According to PBEsol+DMFT, Au1 Mn1 O3 (P21/m, #11) (remark: not the ground state) has a computed band gap of 1.6 eV. At the r2SCAN+SOC level, Li2PdO2 (Immm) shows a undoped Seebeck coefficient with scattering by density of states (900 K) of -812 μV/K. At the r2SCAN level, S2 Ta1 V5 (Immm, #71) shows a states at Fermi level with spin-orbit coupling of 0.73 per eV per atom and a cohesive energy with spin-orbit coupling of 5.13 eV/atom. At the r2SCAN+rVV10 with HSE06 band edges level, antisite Sb on the Ga sublattice (Sb_Ga) in 2H-gallium antimonide (remark: further charges may be stable) shows a transition level above valence band (+2/+1) of 0.10 eV, a transition level below conduction band (+2/+1) of 0.64 eV, a transition level above valence band (+1/0) of 0.34 eV and a transition level below conduction band (+1/0) of 0.40 eV. At the r2SCAN level, Ba replacing Cs (Ba_Cs) in Br2 Cl4 Cs2 V1 (I4/mmm, #139) (substituted fraction x = 1/8) (remark: doubtful: the reference from which the result counts may be unsound) shows a substitution energy of -3.6 eV. At the r2SCAN with independent particles and G0W0's gap level, Hf2 O10 Pb3 (Pbcn, #60) (gap: G0W0, wavelength: 589, thickness: 500) shows a spread of the onset of absorption between polarisations of 0.19 eV, an absorption coefficient at 589 nm of 4.34 per μm, a limiting solar efficiency of a film 500 nm thick of 24.2 % and an electronic permittivity by independent particles of 5.30. At the r2SCAN+rVV10 level, (Al2O3)0.415(Y2O3)0.211(HfO2)0.293(TiO2)0.081 glass (remark: a learned potential made the glass) shows a density of 5.261 g/cm³, a Young's modulus of 153.917 GPa, a mean coordination of the cations of 5.568, a mean bond length of 2.043 Å and a formation energy of -3.519 eV/atom. According to PBEsol, Ca5 Nb1 O6 (C2/m, #12) (-1.2% axial strain in the [100] direction) has a lattice constant a of 5.655 Å, a lattice constant b of 9.927 Å, a lattice constant c of 5.737 Å, a density of 4.257 g/cm³, a mean distance to the nearest neighbour of 2.268 Å and a shortest distance from Ca to its first shell of neighbours of 2.322 Å.